DFT results

Compound  Space group  System  Method  Remark  Result  expt.
As3SbSi2Zn2  C2  iron-for-zinc substitution  r²SCAN with HSE06 band edges  -  zero-phonon line (ZPL) for hole capture at q = -1 0.94 eV; Franck–Condon shift for hole capture at charge -1 0.09 eV; emission peak energy for radiative hole capture in charge state -1 0.85 eV; emission linewidth at room temperature for hole capture by the -1 charge state 0.16 eV  -
FeNiZr4  P4/mmm  -  HSE06  doubtful  V/N 19 Å3/atom  -
Cu2HfO3  P21/c  -  r²SCAN+rVV10  -  formation energy -2.1 eV/atom  -
CdCON2H4Cl2  P-1  silicon-for-nitrogen substitution, 2i Wyckoff site with reduced coordinates (0.23, 0.84, 0.42)  r²SCAN+rVV10 with HSE06 band edges  -  (+/-) thermodynamic transition level above the valence band edge 3.18 eV; (+/-) thermodynamic transition level below the conduction band edge 2.08 eV  -
AsIr2LaSi  I4mm  -  PET-OMat-S (machine-learned potential)  without LO-TO splitting  highest Γ-point phonon frequency 365 cm-1  -
(10-10) RuV3Zr2 surface  P63/mmc  9.0 Å thick film  SG4  -  electronic DOS in a window of about ±0.2 eV centered on the Fermi energy 1.329 states/eV per atom  -
AlCa5NbO25Si5Ti3  P-1  -  r²SCAN  -  ΔE_hull 3 meV/atom; crystal binding energy relative to isolated atoms 6.51 eV/atom; mass per unit volume 3.63 g cm⁻³  -
Zr2SeS  Pc  -  mTASK  doubtful: the gap is so narrow that the bands may be inverted  CBM effective mass 0.52 m₀  -
8H hexagonal barium manganite  -  -  r²SCAN+U  -  shear modulus μ 57.1 GPa; modulus of elasticity in tension 147 GPa; Poisson ratio (ν) 0.28; mass per unit volume 6.07 g cm⁻³; inverse volume compressibility 112 GPa; elastic anisotropy (universal index) 1.0  BaMnO3 (β, hexagonal, P63/mmc): density = 6.07 g/cm³ (pycnometry)
(011) AlRu6Si5 surface  Immm  top layer half a plane of Ru, then Si, Ru and Al  r²SCAN  -  electron work function 4.3 eV  -
AuHfTi  P4/nmm  -  r²SCAN  -  V/N 19 Å3/atom  -
Cu2GePd8  C2/m  -  r²SCAN  -  Ge 4p electron count per atom (filled states) 2.5; centre of gravity of the occupied Ge 4p states with respect to the Fermi energy -4.39 eV  -
Ca2CrMgO6  I4/m  -  r²SCAN  -  min. optical phonon freq. at Γ (imag. as negative) -79.08 cm-1  -
GaInPSb  P2221  -  MACE-MPA-0 (machine-learned potential)  -  V/N 28 Å3/atom  -
La8Bi5As  I-4  -  r²SCAN+rVV10  -  electric field gradient V_zz at As 8.13 ×10²¹ V/m²; As quadrupolar asymmetry parameter η_Q 0.00; As quadrupolar coupling magnitude 61.1 MHz; highest-frequency As NQR line 30.6 MHz  -
Sc2Se2Te  Immm  -  PBEsol  doubtful  static dielectric constant κ 25  -